First-principles data

With r²SCAN, we obtain for YTi2Ga4 (I4/mmm) an E_form of -0.61 eV atom⁻¹.